First-principles data

When intermetallic TiW<sub>2</sub>Mo<sub>4</sub>Al (R3m, no. 160) (R3m order with 50% unlike pairs) is calculated with optB88-vdW (remark: doubtful: it includes the strain energy of another functional's geometry), the energy difference ΔE with respect to the R-3m arrangement having 100% dissimilar-atom pairs is 12.79 meV/atom.